MnPdAsO<sub>6</sub> (#15) | r2SCAN+U | Curie temperature T<sub>C</sub>: 49 K | mean-field ordering temperature: 64 K | Curie–Weiss θ: 64 K | magnon bandwidth W: 15 meV | spin-wave stiffness constant D: 35 meV Å² | exchange stiffness A: 0.62 pJ/m
BaSi<sub>4</sub>O<sub>9</sub> (#188), (11-23) slab | r2SCAN (remark: perhaps lowered by a distortion) | surface energy per unit area: 1.4 J/m²
HfZr<sub>5</sub>Ru<sub>4</sub> (#123), (110) slab, 9.1-Å-thick slab | optB88-vdW (remark: doubtful: it includes the strain energy of another functional's geometry) | surface energy per unit area: 2.1 J/m²
AlMo<sub>4</sub>Se<sub>8</sub> (#216) | r2SCAN | valence-band effective DOS at room temperature: 2e+20 cm^-3 | energy separation to the next valence band of the same spin: 0.12 eV | absolute energy difference between the majority- and minority-spin VBMs: 0.14 eV